compound; symmetry; system; method; remark; result; expt.
BaPd2Au4; I4/mmm; -; WC; -; density of electronic states g(E) within roughly 0.2 eV on either side of the Fermi level 0.390 states/eV per atom; -
monoclinic La2MnSi2 (lanthanum manganese silicide); C2/m, No. 12; -; r2SCAN; -; volume 23.9 Å3/atom; -
non-crystalline 33.6La2O3–19.1Ta2O5–32.1SiO2–15.3HfO2 (mol%); -; -; r²SCAN+rVV10; a learned potential made the glass; "amorphous limit of thermal conductivity (Cahill–Pohl) at room temperature 0.75 W m⁻¹ K⁻¹; Cahill-Pohl minimum thermal conductivity at high temperature 0.81 W m⁻¹ K⁻¹; longitudinal sound velocity 4.26 km s⁻¹; transverse sound velocity vt 2.21 km s⁻¹"; -
A-type sesquioxide-type La2O3(0001)/Ni(111) interface; -; -; r²SCAN+rVV10; this method failed a lab check: a work of adhesion's change between two substrates; "interface separation energy 1.38 J m⁻²; Wad (capped at 2γ_metal) 1.38 J m⁻²; equilibrium contact angle 116 °"; -
Sc3Cu4Si4; Immm; -; r2SCAN; -; "dν/dP of the highest-wavenumber mode 4.2 cm-1/GPa; mode Grüneisen parameter γ of the highest optical phonon 1.32; minimum mode Grüneisen parameter for frequencies at or above 50 cm-1 1.3; bulk modulus B 128 GPa"; -
Cu3Al(001) [Pmmn]/Sr4P2O(110) [I4/mmm] interface; -; -; r²SCAN+rVV10; this method failed a lab check: work of separation; work of separation per unit area 1.04 J m⁻²; -
MnNi5Al; P4/mmm; -; LDA; not the ground state; "density of electronic states g(E) within roughly 0.4 eV on either side of the Fermi level 1.019 states/eV per atom; largest atomic spin magnetic moment 2.574 Bohr magnetons"; -
cubic SrLa2O4 (strontium lanthanum oxide); Fd-3m, No. 227; electrons; r²SCAN+SOC; -; "maximum PF/τ at room temperature 7.8 ×10¹⁰ W/(m K² s); maximum PF/τ at 600 K 25 ×10¹⁰ W/(m K² s); maximum PF/τ at 900 K 45 ×10¹⁰ W/(m K² s)"; -
post-perovskite GeMgO3; Cmcm, No. 63; -; r2SCAN; -; "electron density-of-states effective mass 0.32 m₀; Nc at room temperature 4.5e+18 per cm³; energy offset of the second conduction band from the first 2.87 eV; effective mass of holes 2.0 m₀; hole density-of-states effective mass 3.8 m₀; VB effective density of states at room temperature 1.8e+20 per cm³"; -
orthorhombic Ca2O4Si; Imma, No. 74; -; r2SCAN; -; "κL along a at room temperature (BTE, r2SCAN) 7.83 W m⁻¹ K⁻¹; b-axis κl at room temperature obtained by solving the BTE with the r²SCAN functional 5.19 W m⁻¹ K⁻¹; c-axis κ_lat at room temperature from first-principles Boltzmann transport (r²SCAN) 5.77 W m⁻¹ K⁻¹; phonon mean free path at 50% cumulative lattice thermal conductivity at room temperature (BTE, r2SCAN) 35.0 nm; average lattice thermal conductivity κL at room temperature without isotope scattering (Boltzmann transport equation, r2SCAN) 6.30 W m⁻¹ K⁻¹; proportion of heat-carrying phonon scattering due to four-phonon interactions in an r2SCAN BTE calculation at room temperature 4.7 %"; -
monoclinic FFeNbO3; P2_1/m, No. 11; -; r²SCAN+U; -; "phonon contribution to the Helmholtz free energy (T = 50 K) 63 meV/atom; phonon contribution to the Helmholtz free energy (T = 100 K) 61 meV/atom; phonon contribution to the Helmholtz free energy (T = 200 K) 51 meV/atom; phonon contribution to the Helmholtz free energy (T = 298 K) 33 meV/atom; phonon contribution to the Helmholtz free energy (T = 600 K) -60 meV/atom; phonon contribution to the Helmholtz free energy (T = 1000 K) -239 meV/atom"; -
monoclinic AsSb2Sc4Te; P2/m, No. 10; -; r2SCAN; -; "Fermi-level DOS projected onto Sc 3d orbitals (per eV per Sc atom) 0.48; Fermi-level DOS projected onto Sb 5s orbitals (per eV per Sb atom) 0.002; Fermi-level DOS projected onto Sb 5p orbitals (per eV per Sb atom) 0.069; Fermi-level DOS projected onto As 4s orbitals (per eV per As atom) 0.002; Fermi-level DOS projected onto As 4p orbitals (per eV per As atom) 0.049; Fermi-level DOS projected onto Te 5s orbitals (per eV per Te atom) 0.003"; -
trigonal Rb3CaCu2F9 (rubidium calcium copper fluoride); P-3m1, No. 164; -; HSE06; -; theoretical bandgap 3.42 eV; -
Cs3As2Cl9; P-3m1; electrons; r²SCAN+SOC; -; "maximum PF/τ at room temperature 15 ×10¹⁰ W/(m K² s); maximum PF/τ at 600 K 26 ×10¹⁰ W/(m K² s); maximum PF/τ at 900 K 31 ×10¹⁰ W/(m K² s)"; -
CaY2Ga2; P4/mbm; -; r2SCAN; -; Vzz(Y) 5.85 ×10²¹ V/m²; -
trigonal LiNbO3; -; -; HSE06; -; "theoretical minimum direct band gap 5.10 eV; theoretical Eg^SOC 4.99 eV"; smallest direct gap 4.3 eV (single crystal, 298 K, direct transition), optical gap 3.9 eV (single crystal)
Ba3GeSe4; Pmn21; -; r²SCAN+rVV10; -; "electron density-of-states effective mass 1.5 m₀; Nc at room temperature 4.5e+19 per cm³; energy offset of the second conduction band from the first 0.00 eV; effective mass of holes 1.5 m₀; hole density-of-states effective mass 2.8 m₀; VB effective density of states at room temperature 1.2e+20 per cm³"; -
anti-bixbyite Ca3N2; -; at 600 K; r2SCAN; -; "third- to second-order force ratio F3/F2 in percent at classical thermal displacements 22; percentage share of four-phonon interactions in the scattering of heat-conducting phonons 5; 100 × κC/(κP + κC) 26"; -
tetragonal Ag6AlSn intermetallic; P4/mmm, No. 123; -; r2SCAN; -; volume 17.7 Å3/atom; -
Al2(SeO3)3·6H2O; P-62c; -; r²SCAN+rVV10 shifted to the HSE06 gap; -; "zero-frequency electronic refractive index 1.60; ion-clamped dielectric constant 2.56; real refractive index (589 nm) 1.62; long-wavelength refractive-index anisotropy 0.024; optical birefringence at 589 nm 0.026; Abbe value 51"; -
In5P4Sb; I-4; -; PET-OMat-S (machine-learned potential); -; volume 28.2 Å3/atom; -
monoclinic As2Hg3I2; C2/m, No. 12; at 2 GPa; rVV10; without LO-TO splitting; highest optical phonon frequency at Γ 210 1/cm; -
triclinic Pd8NiPt3 intermetallic; P1, No. 1; -; PBEsol; doubtful: the cell and its end members may not have kept one structure; enthalpy of mixing ΔH_mix from the C2/m end members Pd2Ni and Pd2Pt 38.04 meV/atom; -
orthorhombic Rb2CrF5 (rubidium chromium fluoride); Pnma, No. 62; (001) surface; r²SCAN+rVV10; -; surface ionisation energy 4.34 eV; -